Computed values

formula & space group & system & method & result \\
\hline
CoLa$_3$Te & P6$_3$/m, hexagonal & - & r2SCAN+rVV10 & zz component of the La electric-field-gradient tensor in its principal axis system -4.45 ×10²¹ V/m²; EFG asymmetry parameter η at the La site 0.70; modulus of the lanthanum nuclear quadrupole coupling e²Qq/h 22.2 MHz; highest La NQR frequency 4.50 MHz; zz component of the Co electric-field-gradient tensor in its principal axis system -4.85 ×10²¹ V/m²; EFG asymmetry parameter η at the Co site 0.01 \\
IrNiCrMo & Pmmm, orthorhombic & - & DFT (r2SCAN) & spontaneous magnetization 0.21 T; electron spin polarisation at ε$_F$ -12 % \\
SnZrO$_4$ & I$\bar{4}$m2, tetragonal & hole transport & r2SCAN + spin-orbit coupling & Seebeck coefficient (1e+18 cm⁻³ doping, 300 K) 711 μV/K; Seebeck coefficient (1e+19 cm⁻³ doping, 300 K) 513 μV/K; Seebeck coefficient (1e+20 cm⁻³ doping, 300 K) 321 μV/K; Seebeck coefficient (1e+21 cm⁻³ doping, 300 K) 166 μV/K \\
Bi$_2$Ba$_4$Se & I4/mmm, tetragonal & - & vdW-DF-cx & lowest optical-branch frequency at the BZ center (negative for an imaginary mode) -29.67 cm^-1 \\
Sn(110)/Ca$_4$As$_2$O(001) interface & - & - & r2SCAN+rVV10 & shortest distance across the interface 2.77 Å; dipole potential step across the interface 1.63 eV \\
C$_5$H$_5$CuN$_6$O & P2$_1$/c, monoclinic & - & r2SCAN+rVV10 & incompressibility 26 GPa \\
Sr2IrPdN2 & Pmmm & - & DFT (LDA) & formation enthalpy -0.76 eV/atom \\
IrRhNbTi & I$\bar{4}$m2, tetragonal & - & DFT (r2SCAN) & real part of the relative permittivity at 633 nm 8.3; imaginary part of the dielectric constant at a wavelength of 633 nm 30 \\
SrCa2LaNi & P4/mmm & -1.5% biaxial strain in the (100) plane & SevenNet-l3i5 (machine-learned potential) & lowest optical-branch frequency at the BZ center (negative for an imaginary mode) -56.20 cm^-1 \\
AlIr$_2$HfSr & I$\bar{4}$m2, tetragonal & - & DFT (r2SCAN) & density of states at the Fermi level with spin-orbit coupling 0.52 per eV per atom \\
C15H21NO3 & P21 & - & r2SCAN+rVV10 & zz component of the N electric-field-gradient tensor in its principal axis system -11.3 ×10²¹ V/m²; EFG asymmetry parameter η at the N site 0.03; modulus of the nitrogen nuclear quadrupole coupling e²Qq/h 5.59 MHz; highest N NQR frequency 4.24 MHz \\
ZnMgSeS & P3m1, trigonal & - & DFT (r2SCAN) & longitudinal piezoelectric e constant maximised over direction 0.36 C m⁻²; longitudinal d$_{max}$ 5.6 pC/N; largest shear piezoelectric strain coefficient 8.9 pC/N; magnitude of the hydrostatic piezoelectric strain constant 0.1 pC/N; maximum longitudinal piezoelectric voltage coefficient g$_{33}$* 75.2 mV m/N; maximum k_t² 1.7 % \\